First-principles data

* Be4KAs3 [#123]: DFT (r2SCAN) volume of the conventional unit cell 139.5 Å³, number of formula units Z 1, volume per atom 17.43 Å³
* InMgZr2 [#65]: PET-OMAD-S (machine-learned potential) unit cell volume 168.8 Å³, number of atoms in the cell 8
* ZnSiSb2 [#156]: SevenNet-0 (machine-learned potential) unit cell volume (Z = 1) 114.2 Å³, volume per atom 28.54 Å³
* InAlTe2 [Cm]: DFT-PBEsol conventional cell volume 475.6 Å³, number of formula units Z 4
* Rb2ZrS4 [Pbca]: r²SCAN+rVV10 unit-cell volume (Z = 8) 1549 Å³, volume per atom 27.66 Å³
* h-ScN [P63/mmc]: SevenNet-0 (machine-learned potential) unit cell volume (4 atoms) 53.81 Å³
* AuNi2ZnN [#123]: hybrid DFT (HSE06) unit cell volume (5 atoms) 58.47 Å³
* PbSiCl6 [#5]: PBE+D3(BJ) cell volume V (Z = 2) 448.5 Å³
* ZnV2O6 [C2]: BLYP cell volume V 258.6 Å³, number of atoms in the cell 18
* Ti4Li3O9 [#8]: DFT (r2SCAN) volume of the unit cell (Z = 2) 321.3 Å³
* In7AlCu4Fe2 [#5]: DFT-PBEsol volume of the unit cell (28 atoms) 481.9 Å³, volume per atom 17.21 Å³
* MnFe3 [P63/mmc]: SevenNet-l3i5 (machine-learned potential) volume of the unit cell (8 atoms) 85.40 Å³, volume per atom 10.68 Å³
* TiSi2O6 [#5]: PET-OMAD-S (machine-learned potential) unit cell volume (18 atoms) 268.1 Å³, volume per atom 14.89 Å³
* BiInCsSb [#65]: r²SCAN+rVV10 cell volume (32 atoms) 1295 Å³
* ordered Hf0.5Ti0.5Ir3 [#225]: PET-MAD-S 1.6 (machine-learned potential) conventional cell volume (32 atoms) 474.9 Å³
* Ti3HfSc6N8 [#8]: MACE-MPA-0 (machine-learned potential) unit cell volume 441.5 Å³, number of formula units Z 2
* InGe3N5 [#4]: DFT (r2SCAN) cell volume V 237.8 Å³, number of atoms in the cell 18
* CdLiKS2 [#156]: DFT (r2SCAN) unit cell volume 116.5 Å³, number of atoms in the cell 5, volume per atom 23.30 Å³
* Al3Ni2Ru [#123]: DFT (r2SCAN) volume of the conventional unit cell (Z = 1) 73.93 Å³
* cubic TiCaO3: DFT-PBE unit cell volume (Z = 1) 58.58 Å³
* KSbF6 [P-31c]: hybrid DFT (HSE06) conventional cell volume (Z = 2) 349.0 Å³
* SnGeSSe3 [#6]: rVV10 volume of the conventional unit cell 293.4 Å³, number of atoms in the cell 12, volume per atom 24.45 Å³
* Ag47SbS24 [#38]: r²SCANh volume of the conventional unit cell (Z = 2) 3004 Å³
* Ba5Ca [Amm2]: DFT (LDA) (remark: doubtful: it relaxed to a cell whose proportions differ from the given one's by over 8%) unit cell volume (Z = 2) 548.6 Å³
* Rh3Th [#221]: PET-OMat (a learned potential that was trained on PBE), at its own relaxed structure and not DFT's conventional cell volume 70.36 Å³, number of atoms in the cell 4, volume per atom 17.59 Å³
* V2Hf3C2 [#139]: DFT-PBEsol cell volume (Z = 2) 199.6 Å³
* CdMgSe2 [#156]: PET-OMAD-S (machine-learned potential) volume of the unit cell 108.7 Å³, number of formula units Z 1, volume per atom 27.17 Å³
* NiCoNb2Si2 [#166]: MACE-MPA-0 (machine-learned potential) volume of the unit cell (hexagonal axes) 274.4 Å³, number of atoms in the cell 18
* NbW3 [#63]: DFT-PBEsol unit cell volume (16 atoms) 257.3 Å³, volume per atom 16.08 Å³
* SnGaCo [#216]: vdW-DF3-opt1 conventional cell volume 202.2 Å³, number of atoms in the cell 12
* WSrO4 [#13]: DFT (r2SCAN) cell volume V (Z = 2) 168.4 Å³
* ZnY2Sb4 [#115]: optB88-vdW volume of the conventional unit cell (7 atoms) 190.1 Å³